tetragonal Al3Cu4Ti [I4/mmm, no. 139] by HSE06 (remark: doubtful: it relaxed to a cell whose proportions differ from the given one's by over 8%) → cell volume (16 atoms) 215.4 Å³
C16H10ClCuN5O [P-1] by r2SCAN+rVV10 → cell volume (68 atoms) 695.6 Å³
monoclinic MgCa5Te4S2 [C2/m, no. 12] by SevenNet-l3i5 (machine-learned potential) → cell volume 687.1 Å³, number of formula units Z 2, volume per atom 28.63 Å³
monoclinic Cd3HgSe4 [C2/m, no. 12] by r2SCAN+rVV10 → cell volume 425.3 Å³, number of formula units Z 2
orthorhombic Ga2CoTi [Cmcm, no. 63] by PBEsol → cell volume 220.1 Å³, number of atoms in the cell 16
tetragonal Ba2S3 [I4_1md, no. 109] by PBE+D3 → cell volume (Z = 4) 589.6 Å³
rhombohedral Mo4N3 [R-3m, no. 166] by HSE06 → cell volume (hexagonal axes, 21 atoms) 223.3 Å³
3R-InCuO2 by rev-vdW-DF2 → cell volume (hexagonal axes) 167.4 Å³, number of atoms in the cell 12
Sc3MnAl3Si2 [P-62m] by PBEsol (remark: not the ground state) → cell volume (Z = 1) 148.3 Å³
trigonal PdTe2 [P-3m1, no. 164] by LDA → cell volume (Z = 1) 70.14 Å³
Si5GeN8 [Pm] by r²SCAN → cell volume 149.8 Å³, number of atoms in the cell 14
tetragonal Ga2AlHf [P4/mmm, no. 123] by r²SCAN → cell volume (4 atoms) 66.69 Å³